Computed values

r2SCAN+rVV10 with dielectric-dependent hybrid r2SCAN band edges run on CuGaSe2(110)/MgGeP2(110) stack (remark: not checked against measurements) finished: valence-band offset (CuGaSe2 minus MgGeP2) = 0.56 eV, conduction-band offset (CuGaSe2 minus MgGeP2) = -0.38 eV
r2SCAN+rVV10 with HSE06 band edges run on F-43m AlP(111)A on P63mc ZnS(0001)B finished: valence-band offset (AlP minus ZnS) = 0.338 eV, conduction-band offset (AlP minus ZnS) = -0.838 eV
r2SCAN+rVV10 with HSE06 band edges run on NiO(100)/BaZrN2(001) stack finished: valence-band offset (NiO minus BaZrN2) = -0.888 eV, conduction-band offset (NiO minus BaZrN2) = 1.76 eV
r2SCAN+rVV10 with HSE06 band edges run on RbAlF4(001)/NaF(100) stack finished: valence-band offset (RbAlF4 minus NaF) = 0.553 eV, conduction-band offset (RbAlF4 minus NaF) = 1.38 eV
r2SCAN+rVV10 with HSE06 band edges run on SiC(100) (F-43m)/Ba2OTe(001) stack finished: valence-band offset (SiC minus Ba2OTe) = 0.398 eV, conduction-band offset (SiC minus Ba2OTe) = 0.206 eV
r2SCAN+rVV10 with HSE06 band edges run on R-3m RbLaS2(10-14) on F-43m InP(110) finished: valence-band offset (RbLaS2 minus InP) = -1.14 eV, conduction-band offset (RbLaS2 minus InP) = 0.90 eV
r2SCAN+rVV10 with HSE06 band edges run on TiO2(110) (P42/mnm)/TlInS2(0001) stack finished: valence-band offset (TiO2 minus TlInS2) = -2.76 eV, conduction-band offset (TiO2 minus TlInS2) = -0.17 eV
r2SCAN+rVV10 with HSE06 band edges run on Fd-3m MgAl2O4(100) on F-43m InP(100), fit 2 finished: valence-band offset (MgAl2O4 minus InP) = -3.11 eV, conduction-band offset (MgAl2O4 minus InP) = 2.78 eV
r2SCAN+rVV10 with HSE06 band edges run on CaMoO4(001)/Cu2WS4(001) stack finished: valence-band offset (CaMoO4 minus Cu2WS4) = -1.67 eV, conduction-band offset (CaMoO4 minus Cu2WS4) = 0.852 eV
r2SCAN+rVV10 with HSE06 band edges run on ZnGeP2(110)/GaP(110) stack finished: valence-band offset (ZnGeP2 minus GaP) = 0.104 eV, conduction-band offset (ZnGeP2 minus GaP) = -0.241 eV
r2SCAN+rVV10 with HSE06 band edges run on cubic SrZrO3(110)/CuInSe2(110) stack finished: valence-band offset (SrZrO3 minus CuInSe2) = -2.50 eV, conduction-band offset (SrZrO3 minus CuInSe2) = 1.61 eV
r2SCAN+rVV10 run on Ga2AsP(001) [zincblende (100)]/ZnGeP2(100) stack, lattice match 4 (remark: not checked against measurements) finished: valence-band offset (Ga2AsP minus ZnGeP2) = 0.13 eV, conduction-band offset (Ga2AsP minus ZnGeP2) = 0.12 eV
r2SCAN+rVV10 with HSE06 band edges run on NaI(110)/Sc2S3(001) stack finished: valence-band offset (NaI minus Sc2S3) = -0.826 eV, conduction-band offset (NaI minus Sc2S3) = 1.71 eV
r2SCAN+rVV10 with HSE06 band edges run on K2PdCl4(001)/MgTe2(100) stack finished: valence-band offset (K2PdCl4 minus MgTe2) = -0.67 eV, conduction-band offset (K2PdCl4 minus MgTe2) = 0.63 eV
r2SCAN+rVV10 with HSE06 band edges run on IrF3(11-20)/TiO2(100) (P42/mnm) stack finished: valence-band offset (IrF3 minus TiO2) = 1.47 eV, conduction-band offset (IrF3 minus TiO2) = 1.33 eV
r2SCAN+rVV10 with HSE06 band edges run on HoN(100)/Cu2WS4(001) stack (remark: 4f levels left out) finished: valence-band offset (HoN minus Cu2WS4) = 1.73 eV, conduction-band offset (HoN minus Cu2WS4) = 0.25 eV
r2SCAN+rVV10 with HSE06 band edges run on PbSe(100)/RuP2(101) stack finished: valence-band offset (PbSe minus RuP2) = 0.228 eV, conduction-band offset (PbSe minus RuP2) = -0.507 eV
r2SCAN+rVV10 with HSE06 band edges run on AgInS2(110)/InGaP2(112) [zincblende (110)] stack, lattice match 2 (remark: not checked against measurements) finished: valence-band offset (AgInS2 minus InGaP2) = -0.49 eV, conduction-band offset (AgInS2 minus InGaP2) = -0.82 eV
r2SCAN+rVV10 with HSE06 band edges run on RuSi(110)/Nb2O5(001) stack finished: valence-band offset (RuSi minus Nb2O5) = 3.48 eV, conduction-band offset (RuSi minus Nb2O5) = 0.0724 eV
r2SCAN+rVV10 with HSE06 band edges run on ZrSiO4(100)/Bi2O2Te(101) stack finished: valence-band offset (ZrSiO4 minus Bi2O2Te) = -3.47 eV
r2SCAN+rVV10 with HSE06 band edges run on Y2S3(10-1)/CdTe(110) stack finished: valence-band offset (Y2S3 minus CdTe) = -0.32 eV, conduction-band offset (Y2S3 minus CdTe) = 0.73 eV
r2SCAN+rVV10 with HSE06 band edges run on F-43m BeSe(110) on Cmc21 Bi2SiO5(100) finished: valence-band offset (BeSe minus Bi2SiO5) = 1.31 eV
r2SCAN+rVV10 with HSE06 band edges run on Pnma GeSe(001) on C2/c BiVO4(010) finished: valence-band offset (GeSe minus BiVO4) = 2.48 eV
r2SCAN+rVV10 with HSE06 band edges run on Ca3Ti2O7(110)/YScO3(110) stack finished: valence-band offset (Ca3Ti2O7 minus YScO3) = -0.31 eV, conduction-band offset (Ca3Ti2O7 minus YScO3) = -2.58 eV
r2SCAN+rVV10 with HSE06 band edges run on MgH2(110)/BaSnO3(110) stack, lattice match 2 finished: valence-band offset (MgH2 minus BaSnO3) = 0.429 eV, conduction-band offset (MgH2 minus BaSnO3) = 2.72 eV
r2SCAN+rVV10 with HSE06 band edges run on K2O(111)/Te2O5(001) stack, lattice match 2 finished: valence-band offset (K2O minus Te2O5) = 2.17 eV, conduction-band offset (K2O minus Te2O5) = 2.05 eV
r2SCAN+rVV10 with HSE06 band edges run on CaTe(100)/BaS(100) stack finished: valence-band offset (CaTe minus BaS) = 1.61 eV, conduction-band offset (CaTe minus BaS) = 0.566 eV
r2SCAN+rVV10 with HSE06 band edges run on hexagonal CdS(10-10)/Mg2Si(110) stack finished: valence-band offset (CdS minus Mg2Si) = -1.53 eV, conduction-band offset (CdS minus Mg2Si) = 0.12 eV
r2SCAN+rVV10 with HSE06 band edges run on Ge2ON2(110)/BeTe(110) stack finished: valence-band offset (Ge2ON2 minus BeTe) = -2.14 eV, conduction-band offset (Ge2ON2 minus BeTe) = -0.0653 eV
r2SCAN+rVV10 with HSE06 band edges run on CaAgAs(10-10)/SiO2(100) (P43212) stack finished: valence-band offset (CaAgAs minus SiO2) = 4.62 eV
r2SCAN+rVV10 with HSE06 band edges run on Ge(110)/BAsO4(100) stack finished: valence-band offset (Ge minus BAsO4) = 6.27 eV, conduction-band offset (Ge minus BAsO4) = 0.19 eV
r2SCAN+rVV10 with HSE06 band edges run on rhombohedral InSe(0001)/AgGaSe2(110) stack finished: valence-band offset (InSe minus AgGaSe2) = 0.33 eV, conduction-band offset (InSe minus AgGaSe2) = 0.07 eV